DFT results

Task: estimate the LDA result for RbNiAsF6 [P3].
Answer: total spin moment per formula unit 2.00 μB

Task: estimate the r2SCAN result for YSc(BO3)2 [R-3].
Answer: total spin moment per formula unit 0.00 μB

Q: What does r2SCAN give for La3Al [Pm-3m]?
A: The total spin moment per formula unit is 0.00 μB.

Task: estimate the r2SCAN result for ZnBe3Te4 [P-43m].
Answer: total spin moment per formula unit 0.00 μB

Task: estimate the HSE06 result for Na2CO2(C2O4) [C2/m].
Answer: total spin moment per formula unit 0.00 μB

Q: What does PBE give for Li7Sn2 [Cmmm]?
A: The total spin moment per formula unit is 0.00 μB.

Task: estimate the r2SCAN result for Li4ZnAl3 [R3m].
Answer: total spin moment per formula unit 0.00 μB

Q: What does r2SCAN give for MgBe2(PO4)2 [C2/c]?
A: The total spin moment per formula unit is 0.00 μB.